Calculated properties

vergasovaite (Cu3MoO5(SO4)) by r2SCAN shifted to the HSE06 gap → n (E ∥ a, λ = 589 nm) 1.98, real part of the refractive index for E ∥ b at 589 nm 2.03, RI at 589 nm (along c) 2.04
Ca2 F2 O2 (C2/m) by r2SCAN+rVV10 → calculated bandgap energy 4.22 eV
α-quartz SiO2 (P3221), Zr on Si's site next to interstitial Cu by HSE (remark: the host may rearrange around Zr_Si–Cu_i(-1)) → trap level E_t − E_v (+/-) 5.56 eV, trap depth E_c − E_t (+/-) 2.22 eV
Co12 Cu2 Pd1 (C2/m) by r²SCAN (remark: the magnetic order is undecided) → maximum magnetic moment on an individual atom 1.96 μ_B, J_s 1.54 T, magnitude of the spin polarisation of the Fermi-level density of states 59 %, magnetic energy difference ΔE = E_other − E_FM (lowest-energy other order) 0.0 meV per magnetic atom
Ga3 In1 Sr2 Zn4 (P-4m2) by r²SCAN → formation energy per atom -0.40 eV/atom
C1 S3 Y4 (Cmmm) by r²SCAN → first-neighbor distance r(Y–C) 2.52 Å, first-neighbor distance r(Y–S) 2.73 Å
Ac1 As1 O2 Zr1 (Cmcm) by r²SCAN → first-neighbor distance r(Zr–O) 2.04 Å, first-neighbor distance r(Ac–O) 2.60 Å, first-neighbor distance r(Zr–As) 2.77 Å
antifluorite Rb2S (Fm-3m) by HSE → calculated bandgap energy 2.90 eV
C1 Tb2 Te1 (P63/mmc) by r²SCAN → cell volume per atom 22.7 A^3/atom
Ca1 Mo2 O7 (P21) by r²SCAN → E above hull 98 meV per atom, energy of cohesion 5.71 eV/atom, D_calc 3.08 g/cm³
Cd1 Hg1 Te2 (P42/m) by HSE → calculated bandgap energy 1.98 eV
Nb5 W1 (Cmmm) by r²SCAN → interband contribution to ε_2 at 0.5 eV 55, interband contribution to ε_2 at 0.75 eV 18, interband contribution to ε_2 at 1 eV 13, interband contribution to ε_2 at 1.25 eV 14, interband contribution to ε_2 at 1.5 eV 16, interband contribution to ε_2 at 2 eV 21